Computed values

According to r2SCAN+rVV10, C10H13ClN2O4 in P21, no. 4 has an energy offset between the first and second valence bands of 0.00 eV.

According to r2SCAN+rVV10, Cs2KNbPo4 in I-42m has an energy offset between the first and second valence bands of 0.00 eV.

According to DFT-r2SCAN, Zn4SeS3 in R3m has an energy offset between the first and second valence bands of 0.00 eV.

At the r2SCAN+rVV10 level, C4H21NO6 in P21/m, no. 11 shows an energy offset between the first and second valence bands of 0.00 eV.